Calculated properties

PBEsol, with HSE06's band energies run on ordered In0.75Al0.25P (I-42m, No. 121), carriers: holes finished: hole mobility from full matrix elements, along the best axis = 160 cm²/(V s), hole mobility in the basal plane, where the crystal is tetragonal, trigonal or hexagonal = 160 cm²/(V s), hole mobility along c, where the crystal is tetragonal, trigonal or hexagonal = 140 cm²/(V s), weighted hole mobility, the mobility times the density-of-states mass to the power 3/2 = 96 cm²/(V s), momentum relaxation time of holes = 56 fs, size of the Seebeck coefficient with 10¹⁸ holes per cm³, by that model = 440 μV/K
PBEsol, with HSE06's band energies run on zinc-blende Sn0.5Si0.5, carriers: holes finished: hole mobility from full matrix elements, along the best axis = 1700 cm²/(V s), weighted hole mobility, the mobility times the density-of-states mass to the power 3/2 = 510 cm²/(V s), momentum relaxation time of holes = 290 fs, size of the Seebeck coefficient with 10¹⁸ holes per cm³, by that model = 330 μV/K, acoustic phonons' share of the holes' resistance, to the nearest 5% = 50 %, holes' density-of-states mass on HSE06's bands = 0.45 mₑ
PBEsol, with HSE06's band energies run on CaSnTe2 (P4/nmm, No. 129), carriers: holes finished: hole mobility from full matrix elements, along the best axis = 790 cm²/(V s), hole mobility in the basal plane, where the crystal is tetragonal, trigonal or hexagonal = 790 cm²/(V s), hole mobility along c, where the crystal is tetragonal, trigonal or hexagonal = 16 cm²/(V s), weighted hole mobility, the mobility times the density-of-states mass to the power 3/2 = 330 cm²/(V s), momentum relaxation time of holes = 27 fs, size of the Seebeck coefficient with 10¹⁸ holes per cm³, by that model = 430 μV/K